DFT results

Compound; Space group; Theory; Remark; Magnetic moment per formula unit [μB]
Al7Co; P-6m2; DFT-PBE; -; 0.39
Sr2CoPdO6; P-1; r²SCAN+U; -; 0.00
Pt8Mn; I4/mmm; DFT-r2SCAN; -; 5.37
TlLa2N; Cmcm; DFT-r2SCAN; -; 0.00
Fe4Bi3GdO12; Pm; r²SCAN+U; the magnetic order is undecided; 7.0
K2HfO3; P63/mcm; r²SCAN+rVV10; -; 0.00
CaSi4O9; P321; DFT-r2SCAN; -; 0.00
SnTi; P-3m1; MS2; another spin order may be lower; 1.28
Ba2InSbSe5; Cmc21; DFT-r2SCAN; -; 0.00
CrLaCl2F4; I4/mmm; HSE12s; another spin order may be lower; 3.00
SnRh2Ca; Fm-3m; DFT-r2SCAN; -; 0.00
Pd3CoPtNi5; Pm; BEEF-vdW; another spin order may be lower; 6.39
NiPtCu2Fe4; Amm2; DFT-r2SCAN; another spin order may be lower; 12.63
PtCo4; I4/m; DFT-r2SCAN; -; 7.84
VPrOSe2; C2/m; optPBE-vdW; another spin order may be lower; 4.01
Cd5Te4S; R3m; r²SCAN+rVV10; -; 0.00
Pu3CeBr8; C2/m; r²SCAN+rVV10; -; 0.00
xenotime ytterbium(III) phosphate; -; DFT-r2SCAN; in its own antiferromagnetic order; 0.00
pyrochlore bismuth platinate; -; DFT-HSE06; -; 0.00
Co4NiTi; F-43m; DFT-r2SCAN; "doubtful; another spin order may be lower"; 6.29
Fe2MnV4; I4/mmm; DFT-r2SCAN; -; 0.00
Ga2CrTe4; P-3m1; DFT-HSE06; -; 3.84
AlZn2Sc3; Cmmm; DFT-r2SCAN; -; 0.00
GaRbSb2; P2_1/m; r²SCAN+rVV10; -; 0.00